First-principles data

We ran PET-OMat-S (machine-learned potential) on TaNbN [P3m1] and found that its lowest zone-center optical phonon frequency (negative if imaginary) is 91.92 cm-1.
We ran PET-OMAD-S (machine-learned potential) on MgAl$_{2}$GeN$_{4}$ [I$\bar{4}$] and found that its lowest zone-center optical phonon frequency (negative if imaginary) is 258.1 cm-1, its lattice thermal conductivity at 300 K, averaged over x, y and z is 80.01 W/m·K, its κ$_{ph}$(300 K) perpendicular to the c axis is 82.65 W/m·K, its lattice thermal conductivity in the c direction at 300 K is 74.73 W/m·K and its average κ$_{L}$ at 300 K (isotopically pure) is 90.97 W/m·K.
We ran GFN1-xTB (tight binding) on CuPt-ordered Ga$_{2}$PAs (+1.5% uniaxial strain along [11-20], other dimensions held) and found that its lowest zone-center optical phonon frequency (negative if imaginary) is 59.24 cm-1.
When BaMg2P2 [P-3m1] is calculated with DFT (PBEsol), the lowest zone-center optical phonon frequency (negative if imaginary) is 106.6 cm-1, the lattice thermal conductivity at 300 K, averaged over x, y and z is 5.897 W/m·K, the κ$_{ph}$(300 K) perpendicular to the c axis is 6.336 W/m·K, the lattice thermal conductivity in the c direction at 300 K is 5.020 W/m·K and the average κ$_{L}$ at 300 K (isotopically pure) is 5.977 W/m·K.
We ran EAM (force field) on α-Zr (at 1.5 GPa) and found that its lowest zone-center optical phonon frequency (negative if imaginary) is 83.82 cm-1.
We ran DFT (PBE) on Cs4PCl [P-6m2] and found that its lowest zone-center optical phonon frequency (negative if imaginary) is -32.42 cm-1.
When TaRuCo$_{2}$ [P4/mmm] is calculated with DFT (PBEsol), the lowest zone-center optical phonon frequency (negative if imaginary) is 141.9 cm-1, the ab-plane electron-phonon resistivity at 300 K is 17.84 μΩ-cm, the e-ph resistivity at 300 K (I ∥ c) is 13.85 μΩ-cm, the electron-phonon coupling constant λ is 0.441 and the electron mean free path at 300 K is 5.557 nm.
When BPSe4 [I-4] is calculated with MACE-MPA-0 (machine-learned potential), the lowest zone-center optical phonon frequency (negative if imaginary) is 67.57 cm-1.
When AgAu$_{5}$Sn$_{2}$ [Pm] is calculated with MACE-MPA-0 (machine-learned potential) (remark: doubtful: it relaxed to a cell whose proportions differ from the given one's by over 8%), the lowest zone-center optical phonon frequency (negative if imaginary) is 16.09 cm-1.
We ran DFT (PBEsol) on Si$_{2}$N$_{2}$O [Cmc2$_{1}$] and found that its lowest zone-center optical phonon frequency (negative if imaginary) is 175.5 cm-1, its lattice thermal conductivity at 300 K, averaged over x, y and z is 77.22 W/m·K and its average κ$_{L}$ at 300 K (isotopically pure) is 78.40 W/m·K.
We ran DFT (PBE) on YPO$_{4}$ [I4$_{1}$/amd] (on the lattice of YVO4) and found that its lowest zone-center optical phonon frequency (negative if imaginary) is 134.1 cm-1.
We ran PET-MAD-S 1.6 (machine-learned potential) on α-Ta$_{2}$C (-3.6% biaxial strain in the (0001) plane, other dimensions held) and found that its lowest zone-center optical phonon frequency (negative if imaginary) is 128.6 cm-1.